{"formula": "Na2CdOTe", "sg": "P4/mmm", "xc": "r2SCAN", "unit cell volume [Å³]": 96.75, "number of atoms in the cell": 5}
{"formula": "monoclinic Ga2CrO5", "sg": "#15", "xc": "r2SCAN+U", "conventional cell volume (Z = 4) [Å³]": 313.6, "volume per atom [Å³]": 9.800}
{"formula": "tetragonal Ba6InAu", "sg": "#139", "xc": "r2SCAN+rVV10", "volume of the conventional unit cell [Å³]": 781.0, "number of atoms in the cell": 16, "volume per atom [Å³]": 48.81}
{"formula": "monoclinic ZnMnCl4", "sg": "#14", "xc": "r2SCAN+U+rVV10", "volume of the conventional unit cell [Å³]": 558.0, "number of formula units Z": 4}